We ran MACE-MPA-0 (machine-learned potential) on InAlB$_{2}$As$_{4}$ [#121] and found that its unit cell volume is 314.3 Å³ and its number of formula units Z is 2.
We ran DFT (PBEsol) on Ir2Cu3Al5 [C2/m] and found that its unit cell volume is 283.0 Å³ and its number of atoms in the cell is 20.
When La$_{2}$Pt$_{3}$Si [#2] is calculated with r2SCAN meta-GGA, the unit cell volume is 258.4 Å³ and the number of formula units Z is 2.
We ran PET-MAD-S 1.6 (machine-learned potential) on NaTlIn$_{2}$C$_{2}$ [#187] and found that its unit cell volume (6 atoms) is 121.8 Å³.
We ran TM on AuIn2 [Fm-3m] and found that its unit cell volume (Z = 4) is 277.2 Å³.
We ran r2SCAN meta-GGA on BaRhF$_{5}$ [#15] and found that its unit cell volume is 507.4 Å³ and its number of atoms in the cell is 28.
When CuAsSe [#62] is calculated with r2SCAN+rVV10, the unit cell volume is 253.4 Å³, the number of formula units Z is 4 and the volume per atom is 21.12 Å³.
When Ba4Ni4CrO3(PO4)(P2O7)3 [P1] is calculated with r2SCAN+U, the unit cell volume (44 atoms) is 577.7 Å³.
When Zn$_{2}$SnSiO$_{6}$ [#146] is calculated with PBEsol+U, the unit cell volume (hexagonal axes) is 291.3 Å³ and the number of atoms in the cell is 30.
When ordered Hf$_{0.5}$Zr$_{0.5}$O$_{2}$ [#88] is calculated with SevenNet-l3i5 (machine-learned potential), the unit cell volume is 276.4 Å³, the number of atoms in the cell is 24 and the volume per atom is 11.52 Å³.
When Pt$_{6}$Cu$_{5}$Sn [#65] is calculated with r2SCAN meta-GGA, the unit cell volume is 338.4 Å³ and the number of formula units Z is 2.
We ran r2SCAN+rVV10 on SrCo$_{2}$Ge$_{2}$ [#139] and found that its unit cell volume (10 atoms) is 176.3 Å³ and its volume per atom is 17.63 Å³.
We ran SevenNet-l3i5 (machine-learned potential) on Bi2RuFeO6 [R3] and found that its unit cell volume (hexagonal axes) is 383.3 Å³ and its number of formula units Z is 3.
We ran r2SCAN+U on KPdCrF$_{6}$ [#9] and found that its unit cell volume is 506.2 Å³ and its number of formula units Z is 4.
We ran r2SCAN meta-GGA on Ag$_{2}$Al [#8] and found that its unit cell volume (12 atoms) is 199.0 Å³.
When AgBI$_{4}$ [#41] is calculated with r2SCAN+rVV10, the unit cell volume is 855.1 Å³, the number of formula units Z is 4 and the volume per atom is 35.63 Å³.